RhB [I4/mmm, No. 139] by PBEsol+DMFT → Sommerfeld constant 0.800 mJ/(mol K²)
MnFe2 [C2/m, No. 12], +3% axial strain along [010] at fixed cross-section by PBEsol+DMFT → Sommerfeld constant 29.493 mJ/(mol K²)
AuAgPd2V2 [C2, No. 5] by PBEsol+DMFT → Sommerfeld constant 19.974 mJ/(mol K²)
PdRhAs [P4/nmm, No. 129] by PBEsol+DMFT → Sommerfeld constant 0.966 mJ/(mol K²)
Ni3Pt3Co [Imm2, No. 44] by PBEsol+DMFT → Sommerfeld constant 90.65 mJ/(mol K²)
Al2Pt2NiTi [Pm, No. 6] by PBEsol+DMFT → Sommerfeld constant 18.060 mJ/(mol K²)
CuBa2O3 [Immm, No. 71] by PBEsol+DMFT → Sommerfeld constant 1.986 mJ/(mol K²)
Co5Ti3 [Cmmm, No. 65] by PBEsol+DMFT → Sommerfeld constant 20.480 mJ/(mol K²)
CuRh [R-3m, No. 166], at the lattice parameters of PtCu by PBEsol+DMFT → Sommerfeld constant 8.898 mJ/(mol K²)
MoLiPO [Pmma, No. 51], at the lattice parameters of LiMnPO by PBEsol+DMFT → Sommerfeld constant 13.668 mJ/(mol K²)
BiNiZr2P [P6_3/mmc, No. 194] by PBEsol+DMFT → Sommerfeld constant 11.465 mJ/(mol K²)
TaV4C5 [I4/m, No. 87] by PBEsol+DMFT → Sommerfeld constant 16.18 mJ/(mol K²)
NbZrO4 [I4_1md, No. 109] by PBEsol+DMFT → Sommerfeld constant 20.268 mJ/(mol K²)
WCrNi6 [Pmm2] by PBEsol+DMFT → Sommerfeld constant 35.088 mJ/(mol K²)
NiSr2I [P2_1/m, No. 11], at the lattice parameters of Sr2PtI by PBEsol+DMFT → Sommerfeld constant 3.736 mJ/(mol K²)
AgNiS2 [P63/mmc], +2.25% biaxial strain in the (0001) plane, other dimensions held by PBEsol+DMFT → Sommerfeld constant 9.712 mJ/(mol K²)
TaMoW6 [Cmmm] by PBEsol+DMFT → Sommerfeld constant 9.000 mJ/(mol K²)
TiAl [P4/mmm], on the lattice of MnAl by PBEsol+DMFT → Sommerfeld constant 5.054 mJ/(mol K²)
Ruddlesden–Popper Ru2Sr3O7 [I4/mmm, No. 139], biaxially strained by +2% in the (110) plane, cell otherwise fixed by PBEsol+DMFT → Sommerfeld constant 63.64 mJ/(mol K²); vs measured: unstrained Ru2Sr3O7 (Ccce): Sommerfeld coefficient 220 mJ/(mol K²) (specific heat)
YHfNi [P4/nmm] by PBEsol+DMFT → Sommerfeld constant 7.140 mJ/(mol K²)
MnB [Cmcm, No. 63] by PBEsol+DMFT → Sommerfeld constant 18.252 mJ/(mol K²); vs measured: MnB (Pnma): Sommerfeld coefficient 5.48 mJ/(mol K²)
Rh3ScY2 [P4/mmm, No. 123] by PBEsol+DMFT → Sommerfeld constant 7.608 mJ/(mol K²)
ordered CoAl0.5Ga0.5 [Fm-3m, No. 225] by PBEsol+DMFT → Sommerfeld constant 2.730 mJ/(mol K²)
NiIrW2 [Pmmm, No. 47] by PBEsol+DMFT → Sommerfeld constant 7.048 mJ/(mol K²)